Within r2SCAN+D3(BJ), PtZnSi4N4 in No. 132 is found to have a cell volume V (Z = 2) of 566.1 Å³ and a volume per atom of 28.30 Å³. Within r2SCAN+SOC, V2NbRu in P4/mmm is found to have a cell volume V of 57.26 Å³ and a number of formula units Z of 1. Ba3HfTi2O9 in Amm2 was studied in MACE-MPA-0 (machine-learned potential), where its cell volume V (30 atoms) equals 415.6 Å³ and its volume per atom equals 13.85 Å³. Within revPBE+D3(BJ), MgLa2BiO6 in No. 148 is found to have a cell volume V (hexagonal axes) of 432.9 Å³, a number of formula units Z of 3 and a volume per atom of 14.43 Å³. Within r²SCAN, Cd3MgS3Se in No. 25 is found to have a cell volume V of 204.0 Å³ and a number of atoms in the cell of 8. VNb2N3 in No. 8 was studied in r²SCAN, where its cell volume V (Z = 2) equals 121.7 Å³. Within SevenNet-0 (machine-learned potential), Zn2HgGe3As6 in No. 5 is found to have a cell volume V (24 atoms) of 589.8 Å³. Within GGA-PBEsol, tantalum phosphide in No. 11 is found to have a cell volume V of 59.78 Å³ and a number of atoms in the cell of 4.